DFT results

With r2SCAN, we obtain for Zn(OH)2 (P212121) a distance between the nearest oxygen and hydrogen atoms of 0.98 Å and a distance between the nearest zinc and oxygen atoms of 1.94 Å.
Calculations on Ti₃Zn₄ (#176) with r2SCAN yield a distance between the nearest titanium and zinc atoms of 2.72 Å.
Calculations on Rb(H₂S)(SH) (#2) with r2SCAN+rVV10 yield a distance between the nearest hydrogen and sulfur atoms of 1.35 Å and a distance between the nearest rubidium and sulfur atoms of 3.35 Å.
Calculations on MgRh₂B₂ (#70) with r2SCAN yield a distance between the nearest rhodium and boron atoms of 2.03 Å and a distance between the nearest magnesium and boron atoms of 2.95 Å.
With r2SCAN+rVV10, we obtain for Cs2Er2US6 (C2/m) a distance between the nearest uranium and sulfur atoms of 2.71 Å, a distance between the nearest erbium and sulfur atoms of 2.72 Å and a distance between the nearest cesium and sulfur atoms of 3.48 Å.
With r2SCAN, we obtain for SrAu₃Ge (#107) a distance between the nearest gold and germanium atoms of 2.48 Å and a distance between the nearest strontium and gold atoms of 3.39 Å.
Calculations on CuHg₂TeO₆ (#12) with r2SCAN+U yield a distance between the nearest tellurium and oxygen atoms of 1.91 Å, a distance between the nearest copper and oxygen atoms of 1.97 Å and a distance between the nearest mercury and oxygen atoms of 2.15 Å.
Calculations on BaMg₂AuSi (#107) with r2SCAN yield a distance between the nearest gold and silicon atoms of 2.60 Å, a distance between the nearest magnesium and silicon atoms of 2.78 Å and a distance between the nearest barium and silicon atoms of 3.47 Å.
Calculations on Ta₃VRu (#12) with r2SCAN yield a distance between the nearest tantalum and ruthenium atoms of 2.72 Å, a distance between the nearest tantalum and vanadium atoms of 2.73 Å and a distance between the nearest vanadium and ruthenium atoms of 2.73 Å.
With r2SCAN+U, we obtain for Ag₂Cu₃Cl₈ (#12) a distance between the nearest copper and chlorine atoms of 2.30 Å and a distance between the nearest silver and chlorine atoms of 2.60 Å.
With r2SCAN+U, we obtain for RbK₂CrO₄ (#42) a distance between the nearest chromium and oxygen atoms of 1.70 Å, a distance between the nearest potassium and oxygen atoms of 2.58 Å and a distance between the nearest rubidium and oxygen atoms of 2.92 Å.
Calculations on PdPtCu₂ (#225) with r2SCAN yield a distance between the nearest palladium and copper atoms of 2.59 Å and a distance between the nearest platinum and copper atoms of 2.59 Å.
With r2SCAN, we obtain for AgCu₂GaSe₄ (#31) a distance between the nearest copper and selenium atoms of 2.38 Å, a distance between the nearest gallium and selenium atoms of 2.42 Å and a distance between the nearest silver and selenium atoms of 2.58 Å.
With r2SCAN, we obtain for RuPd (#129) a nearest-neighbour Ru–Ru distance of 2.56 Å and a nearest-neighbour Pd–Pd distance of 2.71 Å.
Calculations on radtkeite (Hg₃S₂ICl) with r2SCAN+rVV10 yield a distance between the nearest mercury and sulfur atoms of 2.42 Å, a distance between the nearest mercury and chlorine atoms of 2.79 Å and a distance between the nearest mercury and iodine atoms of 3.03 Å.
With r2SCAN+rVV10, we obtain for KSrTaSe4 (P21/m) a distance between the nearest tantalum and selenium atoms of 2.39 Å, a distance between the nearest strontium and selenium atoms of 3.14 Å and a distance between the nearest potassium and selenium atoms of 3.31 Å.